P63/mmc MoS2(0001) on I-42d AgAlTe2(103) was studied in r2SCAN+rVV10 with HSE06 band edges, where its valence-band edge of MoS2 above that of AgAlTe2 equals -0.320 eV and its conduction-band edge of MoS2 above that of AgAlTe2 equals -0.836 eV. Pnma LaScO3(100) on F-43m BP(110) was studied in r2SCAN+rVV10 with HSE06 band edges, where its valence-band edge of LaScO3 above that of BP equals -3.04 eV and its conduction-band edge of LaScO3 above that of BP equals 0.85 eV. a boron subphosphide (10-11)/rhombohedral germanium telluride (11-20) junction was studied in r2SCAN+rVV10 with HSE06 band edges, where its valence-band edge of B6P above that of GeTe equals -1.70 eV and its conduction-band edge of B6P above that of GeTe equals 0.80 eV. Within r2SCAN+rVV10 with HSE06 band edges, I-42d MgGeP2(110) on Fd-3m Si(111) is found to have a valence-band edge of MgGeP2 above that of Si of -0.89 eV and a conduction-band edge of MgGeP2 above that of Si of 0.08 eV. Pmn21 Ag3PS4(010) on I4/mmm Cs2HgO2(101) was studied in r2SCAN+rVV10 with HSE06 band edges, where its valence-band edge of Ag3PS4 above that of Cs2HgO2 equals -1.54 eV and its conduction-band edge of Ag3PS4 above that of Cs2HgO2 equals -2.65 eV. a lanthanum oxychloride (001)/indium phosphide (110) junction, lattice match 2 was studied in r2SCAN+rVV10 with HSE06 band edges, where its valence-band edge of LaOCl above that of InP equals -2.57 eV and its conduction-band edge of LaOCl above that of InP equals 1.65 eV. Within r2SCAN+rVV10 with HSE06 band edges, P-4m2 Ga2AsP(112) [zincblende (110)] on F-43m DyNiSb(110) (remark: 4f levels left out) is found to have a valence-band edge of Ga2AsP above that of DyNiSb of -0.40 eV and a conduction-band edge of Ga2AsP above that of DyNiSb of 0.93 eV. an iron diarsenide (101)/Sr3Ti2O7(001) junction was studied in r2SCAN+rVV10 with HSE06 band edges, where its valence-band edge of FeAs2 above that of Sr3Ti2O7 equals 2.58 eV and its conduction-band edge of FeAs2 above that of Sr3Ti2O7 equals 0.450 eV. a lead metaantimonate (10-11)/indium(III) selenide (10-10) junction was studied in r2SCAN+rVV10 with HSE06 band edges, where its valence-band edge of PbSb2O6 above that of In2Se3 equals -1.20 eV and its conduction-band edge of PbSb2O6 above that of In2Se3 equals 0.15 eV. a BST50(100) [perovskite (110)]/cadmium telluride (110) junction was studied in r2SCAN+rVV10 with HSE06 band edges, where its valence-band edge of BaSrTi2O6 above that of CdTe equals -2.29 eV and its conduction-band edge of BaSrTi2O6 above that of CdTe equals -0.277 eV. a silver indium selenide (101)/cadmium tin arsenide (101) junction, lattice match 2 was studied in hybrid DFT (HSE06) (remark: this method missed its lab check), where its valence-band edge of AgInSe2 above that of CdSnAs2 equals -0.99 eV and its conduction-band edge of AgInSe2 above that of CdSnAs2 equals -0.29 eV. Within r2SCAN+rVV10 with HSE06 band edges, a hexagonal silicon nitride (10-10)/titanium dioxide (100) (P42/mnm) junction, lattice match 2 is found to have a valence-band edge of Si3N4 above that of TiO2 of 1.82 eV and a conduction-band edge of Si3N4 above that of TiO2 of 4.24 eV. a Th2N2Te(101)/gallium arsenide (110) junction, lattice match 2 was studied in r2SCAN+rVV10 with HSE06 band edges, where its valence-band edge of Th2N2Te above that of GaAs equals 0.458 eV and its conduction-band edge of Th2N2Te above that of GaAs equals 1.20 eV. Within r2SCAN+rVV10 with HSE06 band edges, a lanthanum yttrium oxide (100)/barium zirconate (110) junction is found to have a valence-band edge of LaYO3 above that of BaZrO3 of 0.07 eV and a conduction-band edge of LaYO3 above that of BaZrO3 of 1.75 eV. a cubic zinc sulfide (110)/cubic boron nitride (110) junction was studied in r2SCAN+rVV10 with HSE06 band edges, where its valence-band edge of ZnS above that of BN equals 0.862 eV and its conduction-band edge of ZnS above that of BN equals -1.53 eV. Within r2SCAN+rVV10 with HSE06 band edges, a selenium(10-10)/indium phosphide (111)B junction is found to have a valence-band edge of Se above that of InP of -0.269 eV and a conduction-band edge of Se above that of InP of -0.0761 eV. Within r2SCAN+rVV10 with HSE06 band edges, a potassium phosphide (10-10)/Zn2PN3(100) junction, lattice match 2 is found to have a valence-band edge of K3P above that of Zn2PN3 of 1.88 eV and a conduction-band edge of K3P above that of Zn2PN3 of -1.46 eV. Within r2SCAN+rVV10 with HSE06 band edges, Fm-3m MgO(100) on P-3m1 Li2CeN2(0001) is found to have a valence-band edge of MgO above that of Li2CeN2 of -2.19 eV and a conduction-band edge of MgO above that of Li2CeN2 of 1.83 eV. I-42d ZnSiAs2(110) on F-43m CuCl(110) was studied in hybrid DFT (HSE06) (remark: this method missed its lab check), where its valence-band edge of ZnSiAs2 above that of CuCl equals 0.52 eV and its conduction-band edge of ZnSiAs2 above that of CuCl equals -0.14 eV. a terbium vanadate (110)/cuprous oxide (111) junction was studied in r2SCAN+rVV10 with HSE06 band edges (remark: 4f levels left out), where its valence-band edge of TbVO4 above that of Cu2O equals -3.11 eV and its conduction-band edge of TbVO4 above that of Cu2O equals -0.605 eV. Within r2SCAN+rVV10 with HSE06 band edges, a rubidium calcium fluoride (100)/manganese(II) fluoride (100) junction is found to have a valence-band edge of RbCaF3 above that of MnF2 of -3.76 eV and a conduction-band edge of RbCaF3 above that of MnF2 of 0.139 eV. Within r2SCAN+rVV10 with HSE06 band edges, a calcium orthostannate (010)/cubic strontium zirconate (110) junction is found to have a valence-band edge of Ca2SnO4 above that of SrZrO3 of -0.28 eV and a conduction-band edge of Ca2SnO4 above that of SrZrO3 of -0.65 eV. a CaMgC2O6(10-14)/magnesium tungstate (110) junction was studied in r2SCAN+rVV10 with HSE06 band edges, where its valence-band edge of CaMgC2O6 above that of MgWO4 equals -0.27 eV and its conduction-band edge of CaMgC2O6 above that of MgWO4 equals 2.11 eV. Within r2SCAN+rVV10 with HSE06 band edges, a sodium chloride (110)/zinc tin phosphide (110) junction, lattice match 2 is found to have a valence-band edge of NaCl above that of ZnSnP2 of -3.50 eV and a conduction-band edge of NaCl above that of ZnSnP2 of 1.47 eV. a zinc metasilicate (110)/vanadium pentoxide (001) junction was studied in r2SCAN+rVV10 with HSE06 band edges, where its valence-band edge of ZnSiO3 above that of V2O5 equals 0.87 eV and its conduction-band edge of ZnSiO3 above that of V2O5 equals 3.59 eV. a gallium antimonide (110)/indium arsenide (110) junction was studied in r2SCAN+rVV10, where its valence-band edge of GaSb above that of InAs equals 0.60 eV. As measured, the interface of GaSb with InAs has a valence band offset of 0.51 eV (GaSb's edge is the higher, broken-gap lineup; from measured gap break plus InAs gap). Pm-3m KMgF3(110) on R-3m CuAlO2(01-12) was studied in r2SCAN+rVV10 with HSE06 band edges, where its valence-band edge of KMgF3 above that of CuAlO2 equals -5.54 eV and its conduction-band edge of KMgF3 above that of CuAlO2 equals 0.763 eV. Within r2SCAN+rVV10 with HSE06 band edges, F-43m InAs(110) on R-3c LaAlO3(11-20) is found to have a valence-band edge of InAs above that of LaAlO3 of 2.92 eV and a conduction-band edge of InAs above that of LaAlO3 of -2.03 eV. Within r2SCAN+rVV10 with HSE06 band edges, Fm-3m SrS(100) on P63/mmc MoTe2(0001) is found to have a valence-band edge of SrS above that of MoTe2 of -0.267 eV and a conduction-band edge of SrS above that of MoTe2 of 1.94 eV. a neodymium niobate (110)/silica(001) (P41212) junction was studied in r2SCAN+rVV10 with HSE06 band edges (remark: 4f levels left out), where its valence-band edge of NdNbO4 above that of SiO2 equals 1.26 eV and its conduction-band edge of NdNbO4 above that of SiO2 equals -1.11 eV. Within r2SCAN+rVV10 with HSE06 band edges, Pnma BaH2(001) on P-3m1 Pd3P2S8(0001) is found to have a valence-band edge of BaH2 above that of Pd3P2S8 of 1.77 eV and a conduction-band edge of BaH2 above that of Pd3P2S8 of 3.13 eV. a sodium chloride (110)/copper indium sulfide (110) junction was studied in r2SCAN+rVV10 with HSE06 band edges, where its valence-band edge of NaCl above that of CuInS2 equals -3.08 eV and its conduction-band edge of NaCl above that of CuInS2 equals 2.42 eV.